Computed values

crystal & symmetry & theory & result \\
\hline
Bi2 C2 Ge2 Na2 O13 Rb2 & C2 & r2SCAN meta-GGA & cell volume V (Z = 2) 679.0 Å³ \\
BaBiO3 & Pm-3m & RPBE & cell volume V (Z = 1) 90.06 Å³ \\
Cu2 Mo1 Se4 & I-42m & rev-vdW-DF2 & volume of the conventional unit cell 326.3 Å³; number of atoms in the cell 14 \\
Ca1 Cl1 F1 & P63/mmc & SevenNet-l3i5 (machine-learned potential) & cell volume 112.5 Å³; number of atoms in the cell 6; volume per atom 18.75 Å³ \\
Bi2 Ca1 & Cmcm & HSE06+D3 & volume of the conventional unit cell (Z = 4) 341.9 Å³; volume per atom 28.49 Å³ \\
Al2 C1 V6 & Immm & HSE06 hybrid DFT & cell volume (Z = 2) 228.3 Å³ \\
Fe6 Ge1 Ir1 & R-3m & r2SCAN meta-GGA & unit-cell volume (hexagonal axes, Z = 3) 300.5 Å³ \\
Cr2 Cu3 Ni1 O6 & C2/m & PBE+U & cell volume V 274.8 Å³; number of formula units Z 2; volume per atom 11.45 Å³ \\
Zn4Te3O & P-43m & SevenNet-l3i5 (machine-learned potential) & unit cell volume (8 atoms) 197.8 Å³; volume per atom 24.72 Å³ \\
SnAsN3 & P21 & r2SCAN meta-GGA & volume of the unit cell (Z = 2) 151.9 Å³ \\
Li2MgZrO4 & I-4m2 & r2SCAN meta-GGA & unit cell volume 158.6 Å³; number of formula units Z 2; volume per atom 9.914 Å³ \\
Nb4 Ti1 & I4/m & r2SCAN meta-GGA & cell volume 178.2 Å³; number of atoms in the cell 10; volume per atom 17.82 Å³ \\